{"formula": "tetragonal Cu4SnSb", "sg": "P4mm", "xc": "DFT-HSE06", "unit cell volume (Z = 1) [Å³]": 97.49}
{"formula": "monoclinic Ti2RhNi8", "sg": "C2/m", "xc": "MACE-MPA-0 (machine-learned potential)", "unit cell volume (22 atoms) [Å³]": 263.2, "volume per atom [Å³]": 11.96}
{"formula": "CsIrO2", "sg": "R-3m", "xc": "DFT-PBEsol", "cell volume (hexagonal axes, Z = 3) [Å³]": 175.0}
{"formula": "tetragonal SiGe5", "sg": "I-4m2", "xc": "DFT-PBEsol", "unit cell volume (12 atoms) [Å³]": 269.2}
{"formula": "tetragonal Pb3Ti2SnO9", "sg": "P4/mmm", "xc": "DFT-PBEsol", "unit cell volume [Å³]": 188.4, "number of atoms in the cell": 15}
{"formula": "trigonal calcium arsenide", "sg": "P-3m1", "xc": "DFT-r2SCAN", "volume of the unit cell [Å³]": 141.9, "number of formula units Z": 1, "volume per atom [Å³]": 28.39}
{"formula": "orthorhombic LaRhSi2", "sg": "Cmcm", "xc": "r2SCAN+rVV10", "volume of the unit cell (Z = 4) [Å³]": 306.7}
{"formula": "Ag2GaAlO4", "sg": "P-3m1", "xc": "r2SCAN+rVV10", "unit cell volume [Å³]": 91.12, "number of atoms in the cell": 8, "volume per atom [Å³]": 11.39}
{"formula": "cubic perovskite CsCaF3", "sg": "Pm-3m", "xc": "DFT-PBE", "unit cell volume (Z = 1) [Å³]": 96.29}
{"formula": "alpha-quartz germanium dioxide", "xc": "MACE-MPA-0 (machine-learned potential)", "unit cell volume [Å³]": 129.3, "number of atoms in the cell": 9}
{"formula": "Ga7AlP8", "sg": "P-4m2", "xc": "r2SCAN+D3(BJ)", "unit cell volume [Å³]": 320.4, "number of formula units Z": 1}
{"formula": "hexagonal TaSSe", "sg": "P-6m2", "xc": "PBE+D3(BJ)", "volume of the conventional unit cell [Å³]": 120.8, "number of formula units Z": 2, "volume per atom [Å³]": 20.14}
{"formula": "monoclinic C4H10F4PbS2", "sg": "P2_1/c", "xc": "r2SCAN+rVV10+SOC", "volume of the unit cell [Å³]": 879.2, "number of atoms in the cell": 84}
{"formula": "RbLuOS", "sg": "R3m", "xc": "DFT-PBE", "unit cell volume (hexagonal axes, Z = 3) [Å³]": 253.7, "volume per atom [Å³]": 21.14}
{"formula": "Ta4AlGe", "sg": "I422", "xc": "DFT-HSE06", "volume of the conventional unit cell (Z = 2) [Å³]": 201.9}
{"formula": "orthorhombic ZrCuAl", "sg": "Imma", "xc": "DFT-r2SCAN", "unit cell volume (12 atoms) [Å³]": 194.9}